First-principles data

At the G₀W₀@r2SCAN, with spin-orbit coupling where it matters, averaged at 300 K, over all directions level, InSbTe3 [R3m] shows a direction-averaged hole mass from G0W0 of 0.279 m₀.